First-principles data

## V2Rh6Ir (space group C2/m)
DFT (r2SCAN) results
width of hyperbolic range: 0.00 eV
mean interband ε2 from 800 to 2500 nm: 100

## CaPd4Sn6 (space group I-42m)
DFT (r2SCAN) results
width of hyperbolic range: 0.00 eV
mean interband ε2 from 800 to 2500 nm: 42

## La4SiAsTe2 (space group P2/m)
r2SCAN+rVV10 results
width of hyperbolic range: 0.00 eV
mean interband ε2 from 800 to 2500 nm: 3.2

## AuIn6Ge2 (space group P-62m)
DFT (r2SCAN) results
width of hyperbolic range: 0.00 eV
mean interband ε2 from 800 to 2500 nm: 86

## ScGa2Ge (space group P4/mmm)
DFT (r2SCAN) results
width of hyperbolic range: 0.00 eV
mean interband ε2 from 800 to 2500 nm: 56

## Ca3YIn4 (space group P4/mmm)
DFT (r2SCAN) results
width of hyperbolic range: 0.00 eV
mean interband ε2 from 800 to 2500 nm: 23

## TiGaAl4 (space group Cmc2_1)
DFT (r2SCAN) results
width of hyperbolic range: 0.00 eV
mean interband ε2 from 800 to 2500 nm: 67

## Y2NiRu3 (space group R-3m)
DFT (r2SCAN) results
width of hyperbolic range: 0.00 eV
mean interband ε2 from 800 to 2500 nm: 64

## Ca4Au3Al (space group Pmm2)
DFT (r2SCAN) results
width of hyperbolic range: 0.00 eV
mean interband ε2 from 800 to 2500 nm: 32

## La2RuAgZn (space group P2_1/m)
DFT (r2SCAN) results
width of hyperbolic range: 0.00 eV
mean interband ε2 from 800 to 2500 nm: 40

## YPt4Ga2Al (space group R-3m)
DFT (r2SCAN) results
width of hyperbolic range: 0.00 eV
mean interband ε2 from 800 to 2500 nm: 46

## SrIrGa3 (space group I4mm)
DFT (r2SCAN) results
width of hyperbolic range: 0.00 eV
mean interband ε2 from 800 to 2500 nm: 41

## Ru3RhAl4 (space group I4/mmm)
DFT (r2SCAN) results
width of hyperbolic range: 0.00 eV
mean interband ε2 from 800 to 2500 nm: 10

## Au4Zn4Sn (space group I4/m)
DFT (r2SCAN) results
width of hyperbolic range: 0.00 eV
mean interband ε2 from 800 to 2500 nm: 66

## Ca3Au4In2Ga2 (space group P-3m1)
DFT (r2SCAN) results
width of hyperbolic range: 0.00 eV
mean interband ε2 from 800 to 2500 nm: 27

## CaLaCu2 (space group Amm2)
DFT (r2SCAN) results
width of hyperbolic range: 0.00 eV
mean interband ε2 from 800 to 2500 nm: 42